Computed values

compound, symmetry, case, theory, remark, result
Gd5Y3O12, I212121, -, "r2SCAN, with HSE06's ε∞", -, frequency of the highest optical mode at the Γ point (LO–TO splitting included) 608 cm^-1
RuMn2Te6, P-31m, -, r2SCAN+rVV10, -, formation energy -0.31 eV atom⁻¹
InBiO2, P63/mmc, "(10-10) surface, 8.7 Å film", PET-OMat-S (machine-learned potential), -, surface energy per unit area 0.52 J/m^2
Cd2SO6H2, C2/c, Cd_i defect, r2SCAN with HSE06 band edges, further charges may be stable, "zero-phonon line energy E_ZPL for capture of a hole by the defect with charge 0 3.32 eV; relaxation energy E_rel (hole capture, initial charge 0) 1.36 eV; mean phonon energy ħω for hole capture at q = 0 50 meV; classical activation energy for non-radiative capture of a hole by the defect with charge 0 0.71 eV; luminescence peak if a centre of charge 0 captures a hole radiatively 1.96 eV; emission bandwidth at 300 K for hole capture by a center of charge 0 0.71 eV"